With HSE, we obtain for strontium indium sulfide (SrIn2S4) (R-3m) a unit-cell volume (hexagonal axes) of 588.6 Å³ and a number of formula units Z of 3.

Calculations on Ge2Si (I-4m2) with LDA yield a unit-cell volume (12 atoms) of 258.9 Å³ and a volume per atom of 21.58 Å³.

With SevenNet-l3i5 (machine-learned potential), we obtain for AuPd (P4/nmm) a unit-cell volume (Z = 2) of 66.95 Å³.

With GGA-PBE, we obtain for InCuLiS3 (Imm2) a unit-cell volume (Z = 2) of 231.1 Å³.

With r²SCAN, we obtain for BaNdMn2O5 (P4/mmm) a unit-cell volume of 120.1 Å³ and a number of atoms in the cell of 9.

Calculations on Au2IBr (P2/c) with r2SCAN+rVV10 yield a unit-cell volume of 485.1 Å³ and a number of formula units Z of 4.

With HSE, we obtain for CrHf2N (R-3m) a unit-cell volume (hexagonal axes) of 196.7 Å³, a number of atoms in the cell of 12 and a volume per atom of 16.40 Å³.

Calculations on MgCe2Cs2Se6 (C2/m) with r2SCAN+rVV10 yield a unit-cell volume (22 atoms) of 752.8 Å³.